First-principles data

crystal  space group  system  theory  lattice thermal conductivity within one 100 nm grain (a) [W/(m K)]  lattice thermal conductivity within one 100 nm grain (b) [W/(m K)]  lattice thermal conductivity within one 100 nm grain (c) [W/(m K)]
La3NbO7  Pnma  at 300 K  r2SCAN meta-GGA  2.0  1.5  1.4